Calculated properties

| crystal | symmetry | functional | result |
|---|---|---|---|
| Ba2LaAg5O6 | C2/m, monoclinic | r2SCAN | barium electric field gradient (V_zz) -3.52 ×10²¹ V/m²; η_Q(Ba) 0.76; abs(C_Q) for Ba 20.1 MHz; position of the highest-frequency peak in the barium NQR spectrum 11.0 MHz; lanthanum electric field gradient (V_zz) 8.86 ×10²¹ V/m²; η_Q(La) 0.19 |
| MoO2 (molybdenum(IV) oxide) | Fm-3m, cubic | r2SCAN | theoretical band gap E_g 1.3 eV |